Computed values

At the r2SCAN meta-GGA level, LaAu2Zn2 (P4/nmm) shows a ΔE_hull of 13 meV per atom, a cohesive energy of 3.35 eV per atom, an electronic density of states at the Fermi level N(EF) of 0.69 per eV per atom, a band-structure Sommerfeld coefficient γ_band of 8.20 mJ/(mol K²), a crystal density of 10.65 g/cm^3 and a formation energy with SOC of -0.630 eV per atom.
At the r2SCAN meta-GGA level, GaAl₂P₃ (Imm2) shows a lowest optical phonon frequency at Γ (imaginary shown as negative) of 130.8 1/cm, an average linear CTE at room temperature of 3.852 ppm/K, a Grüneisen parameter at room temperature of 0.615, a Cp (300 K) of 125.34 J/(mol K) and an entropy (298.15 K) of 131.88 J/(mol K).
According to r2SCAN meta-GGA, CaMnAl₉ (P6₃/mmc) has a ΔE_hull of 55 meV per atom, a cohesive energy of 3.55 eV per atom, an electronic density of states at the Fermi level N(EF) of 0.38 per eV per atom, a band-structure Sommerfeld coefficient γ_band of 9.8 mJ/(mol K²) and a crystal density of 2.86 g/cm^3.
According to r2SCAN meta-GGA, Ca₂Pt₄GeSi₃ (P4̄m2) has a ΔE_hull of 8 meV per atom, a cohesive energy of 5.44 eV per atom, an electronic density of states at the Fermi level N(EF) of 0.39 per eV per atom, a band-structure Sommerfeld coefficient γ_band of 9.1 mJ/(mol K²), a crystal density of 9.54 g/cm^3 and a formation energy with SOC of -0.950 eV per atom.
At the r2SCAN meta-GGA level, Cu₅Sn₄ alloyed with In at 2 of 12 Sn positions shows a relative volume of formation of -6.24 %, a formation energy of -0.0409 eV/atom and an energy above competing phases of 0.0068 eV/atom.
According to r2SCAN+rVV10, CdIrCl6 (C2) has a ΔE_hull of 0.0 meV per atom, a cohesive energy of 3.05 eV per atom, an electronic density of states at the Fermi level N(EF) of 0.56 per eV per atom, a band-structure Sommerfeld coefficient γ_band of 10.56 mJ/(mol K²), a crystal density of 4.41 g/cm^3 and a formation energy with SOC of -0.973 eV per atom.
At the PBEsol+DMFT level, FeAl₅Cd (Ama2) shows a Sommerfeld coefficient γ of 5.670 mJ/(mol K²).
At the r2SCAN meta-GGA level, Ba₂Zn₄InGe₃ (P4̄m2) shows a ΔE_hull of 11 meV per atom, a cohesive energy of 2.83 eV per atom, an electronic density of states at the Fermi level N(EF) of 0.24 per eV per atom, a band-structure Sommerfeld coefficient γ_band of 5.6 mJ/(mol K²) and a crystal density of 6.44 g/cm^3.
At the r2SCAN meta-GGA level, MgInGa₁₄ (Amm2) shows a ΔE_hull of 126 meV per atom, a cohesive energy of 2.64 eV per atom, an electronic density of states at the Fermi level N(EF) of 0.39 per eV per atom, a band-structure Sommerfeld coefficient γ_band of 14.9 mJ/(mol K²) and a crystal density of 6.14 g/cm^3.
According to r2SCAN meta-GGA, Zr₂TiRh₂In₃ (Amm2) has a ΔE_hull of 20 meV per atom, a cohesive energy of 4.90 eV per atom, an electronic density of states at the Fermi level N(EF) of 0.40 per eV per atom, a band-structure Sommerfeld coefficient γ_band of 7.52 mJ/(mol K²) and a crystal density of 8.41 g/cm^3.
According to PET-OMAD-S (machine-learned potential), Sc₂SeS (R3m) has a lowest optical phonon frequency at Γ (imaginary shown as negative) of 189.3 1/cm, an average linear CTE at room temperature of 12.42 ppm/K, a linear thermal expansion coefficient perpendicular to the c axis at room temperature of 12.28 ppm/K, a CTE ∥ c at room temperature of 12.70 ppm/K, a Grüneisen parameter at room temperature of 1.737 and a Cp (300 K) of 93.20 J/(mol K).
At the r2SCAN+rVV10 level, amorphous silicon boron oxynitride (B/(Si+B) = 0.34, N/(N+O) = 0.6) (remark: a learned potential made the glass) shows a vibrational entropy at room temperature of 1.26 k_B per atom and a zero-point energy of 118 meV per atom.
According to PBEsol+DMFT, Nb₆Ga₂C (P4/mmm) has a Sommerfeld coefficient γ of 14.940 mJ/(mol K²).
According to r2SCAN+rVV10, CrTeS₄ (P2/m) has a CV,m at 50 K of 25.2 J/(mol K), a CV,m at 100 K of 72.0 J/(mol K), a CV,m at 200 K of 120.0 J/(mol K), a CV,m at 298 K of 135.0 J/(mol K), a CV,m at 600 K of 145.8 J/(mol K) and a CV,m at 1000 K of 148.2 J/(mol K).
At the r2SCAN meta-GGA level, MnZn₆ (Fm3̄m) shows a ΔE_hull of 19 meV per atom, a cohesive energy of 1.76 eV per atom, an electronic density of states at the Fermi level N(EF) of 0.19 per eV per atom, a band-structure Sommerfeld coefficient γ_band of 3.08 mJ/(mol K²) and a crystal density of 7.06 g/cm^3.
According to PBEsol+DMFT, YTiP₂ (R3̄m) has a Sommerfeld coefficient γ of 6.484 mJ/(mol K²).
At the r2SCAN meta-GGA level, Ag₃Mn₃TiS₈ (R3̄m) shows a vibrational entropy at 50 K of 76 J/(mol K), a vibrational entropy at 100 K of 198 J/(mol K), a vibrational entropy at 200 K of 396 J/(mol K), a vibrational entropy at 298 K of 531 J/(mol K), a vibrational entropy at 600 K of 784 J/(mol K) and a vibrational entropy at 1000 K of 974 J/(mol K).
According to r2SCAN+U, SrNi₃Pd₄O₁₂ (Im3̄) has a ΔE_hull of 96 meV per atom, an electronic density of states at the Fermi level N(EF) of 0.29 per eV per atom, a band-structure Sommerfeld coefficient γ_band of 13.6 mJ/(mol K²) and a crystal density of 6.88 g/cm^3.
According to r2SCAN meta-GGA, Sr2Al3Ge4 (Cmce) has a ΔE_hull of 137 meV per atom, a cohesive energy of 3.69 eV per atom, an electronic density of states at the Fermi level N(EF) of 0.32 per eV per atom, a band-structure Sommerfeld coefficient γ_band of 6.75 mJ/(mol K²) and a crystal density of 4.75 g/cm^3.
At the r2SCAN meta-GGA level, K₂MgH₄ (I4/mmm) shows a CV,m at 50 K of 23.8 J/(mol K), a CV,m at 100 K of 51.1 J/(mol K), a CV,m at 200 K of 81.2 J/(mol K), a CV,m at 298 K of 105.7 J/(mol K), a CV,m at 600 K of 146.3 J/(mol K) and a CV,m at 1000 K of 163.1 J/(mol K).
At the PBEsol+DMFT level, HfPdSb (P6̄2m) (+0.5% biaxial strain in the (0001) plane) shows a Sommerfeld coefficient γ of 6.345 mJ/(mol K²).
According to PBEsol+DMFT, epsilon-iron (Fe) has a Sommerfeld coefficient γ of 4.285 mJ/(mol K²). As measured, Fe (bcc, Im-3m) has a Sommerfeld coefficient of 5 mJ/(mol K²).
At the PBEsol+DMFT level, WRuAl (I4mm) shows a Sommerfeld coefficient γ of 3.375 mJ/(mol K²).
According to r2SCAN meta-GGA, CaCuO₂ (Cmmm) has a vibrational entropy at 50 K of 4.4 J/(mol K), a vibrational entropy at 100 K of 19.6 J/(mol K), a vibrational entropy at 200 K of 56.0 J/(mol K), a vibrational entropy at 298 K of 86.4 J/(mol K), a vibrational entropy at 600 K of 149.2 J/(mol K) and a vibrational entropy at 1000 K of 198.4 J/(mol K).